{"compound": "Mg2CdZnO4", "space_group": "I-42m, tetragonal", "system": "missing Zn atom, in the growth that favours it most", "method": "r2SCAN with HSE06 band edges", "remark": "further charges may be stable", "defect formation energy ΔH_D,q (q = +4, E_F = E_V) [eV]": 5.28, "defect formation energy ΔH_D,q (q = -1, E_F = E_V) [eV]": 5.88, "defect formation energy ΔH_D,q (q = -2, E_F = E_V) [eV]": 8.13}
{"compound": "C4H8CuN2O4", "space_group": "P2_1/c, monoclinic", "method": "r2SCAN+rVV10", "zz component of the Cu electric-field-gradient tensor in its principal axis system [×10²¹ V/m²]": -7.83, "EFG asymmetry parameter η at the Cu site": 0.61, "modulus of the copper nuclear quadrupole coupling e²Qq/h [MHz]": 41.6, "highest nuclear quadrupole resonance frequency of copper [MHz]": 22.1}
{"compound": "AgRhSnS4", "space_group": "Imma, orthorhombic", "method": "r2SCAN meta-GGA", "band gap E_g neglecting spin-orbit coupling (r2SCAN) [eV]": 0.88}
{"compound": "Ra2B5O9I", "space_group": "Pnn2", "system": "I vacancy, site 2b at 0 0.5 -0.13", "method": "DD-RSH-CAM", "donor level (1+/0) above E_v [eV]": 4.45, "donor ionization energy (1+/0) [eV]": 2.39, "acceptor ionization energy (0/1-) [eV]": 6.12, "acceptor level (0/1-) below E_c [eV]": 0.72}
{"compound": "CsOH·2H2O", "space_group": "Pca2_1, orthorhombic", "method": "r2SCAN meta-GGA", "band gap pressure coefficient [meV/GPa]": 233, "theoretical band-gap deformation potential dE_g/d ln V [eV]": -5.05, "theoretical V(∂E_g^dir/∂V) [eV]": -5.08, "bulk modulus −V(∂P/∂V) [GPa]": 21.6}
{"compound": "Li4Au5", "space_group": "I4/mmm, tetragonal", "method": "r2SCAN meta-GGA", "spectral reflectance R(λ) at 450 nm [%]": 56, "spectral reflectance R(λ) at 550 nm [%]": 67, "spectral reflectance R(λ) at 633 nm [%]": 70, "spectral reflectance R(λ) at 650 nm [%]": 71}
{"compound": "Si2ON2", "space_group": "Cmc21", "method": "DD-RSH-CAM", "theoretical E_gap [eV]": 8.31}
{"compound": "TaPt6Al", "space_group": "P4/mmm", "method": "EAM (force field)", "second-order elastic constant C44 [GPa]": 64.15, "Poisson's ratio from the Hill-averaged bulk and shear moduli": 0.408, "polycrystalline longitudinal sound velocity [km s⁻¹]": 3.873, "polycrystalline shear wave velocity [km s⁻¹]": 1.523, "Debye temperature Θ_D from the average sound velocity [K]": 206.5}